Calculated properties

non-crystalline Mo₀.₇₇Fe₀.₂₃ by DFT (r2SCAN) (remark: a learned potential made the glass; some cells are partly ordered) -> phonon entropy Sph (T = 300 K) 3.99 k_B per atom, ZPVE 31.2 meV atom⁻¹